Crystal & Symmetry & Case & Functional & Result \\
\hline
MgNa2Si & P63/mmc, hexagonal & temperature: 600, bands: hse06, carriers: holes, doping: 19 & AMSET without the carriers' screening of phonons (r2SCAN's bands fitted to HSE06's, with spin-orbit coupling) & p-type carrier mobility at 600 K computed with AMSET 28 cm²/Vs; hole drift mobility along the second-best axis at T = 600 K from AMSET 42 cm²/Vs; relative contribution of polar optical phonons to hole scattering in the pure crystal at 600 K 81 %; polar optical phonon scattering rate of holes in the pure crystal at 600 K 79.7 per ps; AMSET carrier mobility at a p-type doping level of 10¹⁹ cm⁻³ and T = 600 K 25 cm²/Vs; AMSET electrical conductivity at 600 K for a hole concentration of 10¹⁹ cm⁻³ 48 S/cm \\
half-Heusler SnPdTi & - & - & AMSET without the carriers' screening of phonons (r2SCAN's bands fitted to HSE06's, with spin-orbit coupling) & p-type carrier mobility at 600 K computed with AMSET 29 cm²/Vs; AMSET-calculated p-type power factor maximized over carrier concentration at 600 K 94.6 μW/(cm K²); p-type Seebeck coefficient S (10¹⁹ cm⁻³, 600 K, AMSET) 542 uV/K; peak p-type ZT at 600 K with an assumed lattice thermal conductivity 1.96; hole drift mobility along the second-best axis at T = 600 K from AMSET 29 cm²/Vs; polar optical phonon scattering rate of holes in the pure crystal at 600 K 37.7 per ps \\